r²SCAN predicts that K₄Al₃Si₃O₁₂ (space group P4̄3n) has a cohesive energy E_c of 5.71 eV atom⁻¹ and a density ρ of 2.14 g/cm^3.

PET-OMat-S (machine-learned potential) predicts that Mg₃AuAl₃Si₂ (space group P6̄2m) has a frequency of the lowest Γ-point optical mode (negative values denote imaginary frequencies) of 118.5 cm-1.

r²SCAN gives Pd₆AgZn₅ (space group Immm) an absorption cross section per unit volume of a small sphere in water from 400 to 700 nm of 23 μm²/μm³ and an absorption cross section per unit volume of a small sphere in water from 700 to 1350 nm of 5.2 μm²/μm³.

HSE06 gives TlNiP3O9 (space group R3) a calculated lowest direct bandgap of 6.02 eV and a calculated SOC-corrected band gap of 5.83 eV.

r²SCAN with hybrid band edges predicts that amorphous Al0.5In0.5O1.29N0.14 on GaN (remark: a learned potential made the glass; this method failed a lab check: barrier for electrons) has a conduction-band offset ΔE_c (barrier for electrons) of -0.478 eV.

r²SCAN+rVV10 predicts that orthorhombic NiSi (111)/orthorhombic CuSe₂ (010) has a W_sep of 1.70 J/m2, a minimum distance across the interface d_min of 2.33 Å and a contact potential difference (CPD) of -0.457 eV.

r²SCAN gives Zn3GeTe2F6 (space group C2) a m_h* (∥ c) of 0.23 m₀ and an effective hole mass parallel to b of 1.3 m₀.

HSE06 predicts that KHg₂F₈ (space group C2/m) has a calculated lowest direct bandgap of 0.22 eV and a calculated SOC-corrected band gap of 0.19 eV.